Computed values

DFT-HSE06 gives the point defect Ag_Cu in stannite Cu2CdSiTe4 (1 out of 8) a theoretical maximum bandgap in the neighbourhood of the Fermi energy of 1.201 eV and a theoretical electronic gap between occupied and empty levels of 1.201 eV.
r2SCAN+D3(BJ) predicts that the point defect Hf_Al in cubic aluminum nitride (space group F-43m) (6.25% Hf-doped) has a theoretical maximum bandgap in the neighbourhood of the Fermi energy of 3.826 eV and a theoretical electronic gap between occupied and empty levels of 0.000 eV. As measured, undoped AlN (zincblende, F-43m) has a band gap of 5.34 eV.
vdW-DF-cx gives Cu1 S3 Sc1 Sn1 (space group Cmc21) a theoretical maximum bandgap in the neighbourhood of the Fermi energy of 1.144 eV and a theoretical electronic gap between occupied and empty levels of 1.144 eV.
DFT-HSE06 predicts that Au1 Cd1 K1 Se2 (space group P-1) has a theoretical maximum bandgap in the neighbourhood of the Fermi energy of 2.571 eV and a theoretical electronic gap between occupied and empty levels of 2.571 eV.
DFT-HSE06 predicts that the neutral point defect Sr_Te in strontium tellurate (space group C2/c) (24-atom supercell) (remark: doubtful: two programs disagree under PBEsol) has a theoretical maximum bandgap in the neighbourhood of the Fermi energy of 1.911 eV and a maximum local spin moment of 1.039 μB.
vdW-DF-cx predicts that the point defect Zn_Al in δ-lithium aluminate (1 out of 10) has a theoretical maximum bandgap in the neighbourhood of the Fermi energy of 5.651 eV and a theoretical electronic gap between occupied and empty levels of 0.017 eV.
DFT-HSE06 gives the point defect Li_Mg in Bi2 Mg2 Na1 Rb1 (space group P4mm) (1 out of 8) a theoretical maximum bandgap in the neighbourhood of the Fermi energy of 0.472 eV and a theoretical electronic gap between occupied and empty levels of 0.000 eV.
DFT-r2SCAN gives the point defect Al_Zn in Cd1 O2 Zn1 (space group I-42d) (1 out of 8) a theoretical maximum bandgap in the neighbourhood of the Fermi energy of 0.443 eV and a theoretical electronic gap between occupied and empty levels of 0.000 eV.